Computed values

| compound | space group | theory | r2SCAN Sommerfeld coefficient [mJ/(mol K²)] |
|---|---|---|---|
| LaAg2Si2 | I4/mmm | r2SCAN with the coupling to phonons | 3.76 |
| hexagonal Tc2RuC | P-6m2, #187 | r2SCAN with the coupling to phonons | 6.89 |
| tetragonal Ti2Nb8Cu | I4/mmm, #139 | r2SCAN with the coupling to phonons | 72.09 |
| orthorhombic BaIr2H7 | Cmmm, #65 | r2SCAN with the coupling to phonons | 2.53 |